{"formula": "F6 Li2 Pt1", "sg": "P4₂/mnm", "xc": "r²SCAN", "unit cell volume [Å³]": 194.9, "number of atoms in the cell": 18, "volume per atom [Å³]": 10.83}
{"formula": "Ga1 Ir2 Nb1", "sg": "I4/mmm", "xc": "HSE", "unit cell volume (8 atoms) [Å³]": 119.0, "volume per atom [Å³]": 14.88}
{"formula": "Ag2CO3", "sg": "P-62m", "xc": "r2SCAN+D4", "unit cell volume (18 atoms) [Å³]": 227.7}
{"formula": "Pt1 Ta5 Zn2", "sg": "P4̄m2", "xc": "r²SCAN", "unit cell volume [Å³]": 132.4, "number of formula units Z": 1}
{"formula": "CaBeSi2As4", "sg": "I-4", "xc": "HSE", "unit cell volume [Å³]": 365.8, "number of formula units Z": 2, "volume per atom [Å³]": 22.86}
{"formula": "In5 Se3 Y4", "sg": "C2/m", "xc": "SevenNet-l3i5 (machine-learned potential)", "unit cell volume (Z = 2) [Å³]": 600.1, "volume per atom [Å³]": 25.00}
{"formula": "Ag2 Bi1 S4 Y1", "sg": "R3̄m", "xc": "r²SCAN", "unit cell volume (hexagonal axes) [Å³]": 523.9, "number of atoms in the cell": 24, "volume per atom [Å³]": 21.83}
{"formula": "ZnAl2SnN4", "sg": "I-4", "xc": "HSE", "unit cell volume (Z = 2) [Å³]": 188.5}
{"formula": "CdPtPd2", "sg": "P4/mmm", "xc": "PET-OMat-S (machine-learned potential)", "unit cell volume (Z = 1) [Å³]": 65.48}
{"formula": "TlAl2N2", "sg": "P3m1", "xc": "r²SCAN", "unit cell volume [Å³]": 142.2, "number of atoms in the cell": 10}
{"formula": "Si3 Sn1", "sg": "C2", "xc": "GGA-PBE", "unit cell volume [Å³]": 342.1, "number of formula units Z": 4}
{"formula": "hcp Li", "sg": "P6₃/mmc", "xc": "PET-OMAD-S (machine-learned potential)", "unit cell volume [Å³]": 40.51, "number of atoms in the cell": 2, "volume per atom [Å³]": 20.25}
{"formula": "RhTa2F12·2H2O", "sg": "P-1", "xc": "r2SCAN+rVV10", "unit cell volume [Å³]": 254.7, "number of atoms in the cell": 21}
{"formula": "Cd1 Pt1 Zn2", "sg": "I4/mmm", "xc": "r²SCAN", "unit cell volume [Å³]": 124.1, "number of atoms in the cell": 8}
{"formula": "monoclinic wolframite ScNbO₄", "xc": "r²SCAN", "unit cell volume [Å³]": 140.2, "number of atoms in the cell": 12, "volume per atom [Å³]": 11.69}
{"formula": "In4B4As3Sb5", "sg": "Pmm2", "xc": "PET-OMat-S (machine-learned potential)", "unit cell volume (16 atoms) [Å³]": 387.3, "volume per atom [Å³]": 24.21}
{"formula": "Al2 Ni1", "sg": "Fm3̄m", "xc": "MACE-MPA-0 (machine-learned potential)", "unit cell volume [Å³]": 182.4, "number of formula units Z": 4}
{"formula": "Mg3 Ni8 Zr1", "sg": "P3m1", "xc": "r²SCAN", "unit cell volume (12 atoms) [Å³]": 155.8}
{"formula": "Co2 O8 Ti3", "sg": "C2/m", "xc": "SevenNet-l3i5 (machine-learned potential)", "unit cell volume (Z = 2) [Å³]": 294.6}
{"formula": "HfNi6Sb", "sg": "P4/mmm", "xc": "N12", "unit cell volume (8 atoms) [Å³]": 99.22}
{"formula": "La4YSe5", "sg": "I4/m", "xc": "GGA-PBEsol", "unit cell volume (20 atoms) [Å³]": 528.2}
{"formula": "NaAg2", "sg": "Fd-3m", "xc": "r²SCAN", "unit cell volume (24 atoms) [Å³]": 497.7}
{"formula": "Ba1 Pb1 S4 Sr2", "sg": "P2/m", "xc": "PET-OMAD-S (machine-learned potential)", "unit cell volume [Å³]": 222.4, "number of atoms in the cell": 8}
{"formula": "Cr2 Ni1 O6", "sg": "P1̄", "xc": "r2SCAN+U", "unit cell volume (27 atoms) [Å³]": 314.6, "volume per atom [Å³]": 11.65}